Compound, Space group, Case, Theory, Remark, Result
trigonal indium gallium sulfide (InGaS3), P31c, -, r2SCAN+rVV10, -, interlayer sliding barrier 0.47 meV/Å²
Bi2CrS4, C2/m, -, r²SCAN, -, V/N 23 Å3/atom
rhombohedral CsAsF6, R-3, -, r²SCAN, -, calculated bandgap energy 6.8 eV
tetragonal hafnium tungsten nitride (HfW2N), P4/nmm, -, HSEsol, -, V/N 14 Å3/atom
cubic Fe2CoAl intermetallic, F-43m, -, r²SCAN, -, ΔE_f -0.2 eV atom⁻¹
monoclinic La4N2Se2S, C2/m, -, r²SCAN, -, % change in a per 1% change in cell volume 0.40; Δb/b (%) per 1% ΔV/V 0.27; Δc/c (%) per 1% ΔV/V 0.31
monoclinic titanium vanadium nitride (TiVN), P21/c, -, r²SCAN, -, ratio of absorption cross-section to particle volume for a small sphere suspended in water at wavelengths of 400 to 700 nm 12 μm²/μm³; ratio of absorption cross-section to particle volume for a small sphere suspended in water at wavelengths of 700 to 1350 nm 4.4 μm²/μm³
tetragonal palladium silver antimonide (Pd5Ag2Sb), I4/mmm, -, r²SCAN, -, "L* 82; a* coordinate in CIELAB color space 1; CIELAB b* 3; CIE 1976 a,b chroma 3"
rhombohedral lithium technetium oxide (Li8TcO6), R-3, -, r2SCAN shifted to the HSE06 gap, -, ordinary index n_o at 589 nm (E ⊥ c) 1.88; n_c(589 nm) 1.92
body-centered tetragonal In(101)/hexagonal NbSe2(0001) interface, -, -, r2SCAN+rVV10, -, work of separation per unit area 0.940 J/m^2; minimum distance across the interface d_min 2.80 Å; work function of In minus that of NbSe2 -1.80 eV
Pd9InSb2, P4/mmm, -, r²SCAN, -, per-atom electron population of the occupied Sb(5s) states 1.6; centre of gravity of the occupied Sb 5s states with respect to the Fermi energy -10.13 eV; per-atom electron population of the occupied Sb(5p) states 3.0; centre of gravity of the occupied Sb 5p states with respect to the Fermi energy -5.13 eV
tetragonal Ca2AgAl intermetallic, P4/mmm, -, r²SCAN, -, reflectance at 450 nm 50 %; reflectance at 550 nm 44 %; reflectance at 633 nm 51 %; reflectance at 650 nm 55 %
tetragonal Er2Cu2In intermetallic, P4/mbm, -, r²SCAN, -, "L* 76; a* coordinate in CIELAB color space 8; CIELAB b* 3; CIE 1976 a,b chroma 9"
Pd8Au2Te, C2/m, "(110) surface, 11.6 Å film", optB88-vdW, -, work function Φ 5.2 eV
tetragonal magnesium manganese phosphide (MgMnP), P4/nmm, "(100)-oriented surface, 5.6 Å slab", PBEsol+DMFT, -, maximum long-time d-shell magnetic moment in the paramagnetic phase 3.446 μB; maximum short-time (τ = 0) d-shell moment 3.595 μB
tetragonal Sc4Zr intermetallic, I4/m, -, HISS, -, calculated bandgap energy 0.0 eV
rhombohedral SrAl2Sb2O7, R32, -, r²SCAN, -, largest electro-optic tensor element r_ij 1.03 pm/V; (n³r)_max 6.40 pm/V; maximum n³r/ε with ε along the applied field 0.73 pm/V
C20H16Br2CuN8O8, P-1, -, r2SCAN+rVV10 shifted to the HSE06 gap, -, long-wavelength limit of the optical refractive index n_∞ 1.80; high-frequency dielectric constant 3.23; refractive index at 589 nm 1.84; birefringence in the long-wavelength limit 0.494; birefringence at 589 nm 0.555; Abbe number 22
orthorhombic RuBrF3, Cmmm, -, r2SCAN+rVV10, -, E above hull 21 meV atom⁻¹; cohesive energy 3.72 eV atom⁻¹; calculated density 4.78 g/cm³
cubic double perovskite Sr2AlNbO6, -, "(110) biaxial strain, ε = +1%", r²SCAN, doubtful: two programs disagree under PBEsol, softest optical mode frequency at q = 0 (negative if unstable) 35.50 cm-1
amorphous 83TiO2–17PbO (mol%), -, -, r2SCAN+rVV10, a learned potential made the glass, mass density (ρ) 4.90 g/cm³
cubic strontium tantalum oxide (Sr3Ta4O12), Im-3, -, PBEsol with spin–orbit coupling, -, phonon cutoff energy 110 meV
hexagonal lanthanum iron aluminum sulfide (La3FeAlS7), P63, "(11-20)-oriented surface, top layer La, then La, from the bulk band edges", HSE, -, surface ionization energy 4.4 eV
V2Ru3Pt3, Pmmm, -, r²SCAN, -, DOS(E_F) (with SOC) 0.48 per eV per atom; cohesive energy with SOC 5.77 eV atom⁻¹
Pu3PtIn3Ge2, P-62m, -, r²SCAN, -, DOS(E_F) (with SOC) 0.78 per eV per atom
Ba3SrY2Sb2O12, R3, electrons, r2SCAN with spin–orbit coupling, -, max. power factor/τ (T = 300 K) 9.2 ×10¹⁰ W/(m K² s); max. power factor/τ (T = 600 K) 27 ×10¹⁰ W/(m K² s); max. power factor/τ (T = 900 K) 41 ×10¹⁰ W/(m K² s)
cubic calcium copper oxide (CaCu3O4), Pm-3n, -, r2SCAN+U, -, "stabilization energy of the most stable spin configuration found, collinear or not, relative to the trial's own configuration 0.0 meV per magnetic atom; noncollinear stabilization energy with the crystal structure held fixed 1.3 meV per magnetic atom; energy gain of noncollinear order over the lowest collinear state 0.0 meV per magnetic atom; noncoplanar stabilization energy relative to the most stable coplanar or collinear spin configuration 0.0 meV per magnetic atom; stabilization energy of the lowest collinear or noncollinear state relative to the ferromagnet 74 meV per magnetic atom; net magnetization μ₀M with unconstrained spin directions 0.00 T"
hexagonal Li4Ba intermetallic, P63/mmc, -, r²SCAN, -, number of interstitial electrons per formula unit 4.05
tetragonal hafnium zirconium molybdenum oxide (Hf2ZrMoO8), P-42m, -, LDA, -, maximum local spin moment 1.527 μB
orthorhombic zirconium titanium niobium nitride (ZrTiNbN3), Imm2, -, HSE, -, ΔE_f -1.6 eV atom⁻¹
cubic iridium tin germanide (IrSnGe), F-43m, -, r²SCAN, -, NN Ir–Ge separation 2.67 Å; NN Ir–Sn separation 2.67 Å
Y3CuSnSe7, P63, on the lattice of La3CuSnSe7, DD-RSH-CAM, -, calculated smallest valence-to-conduction band gap at the same k-point 2.668 eV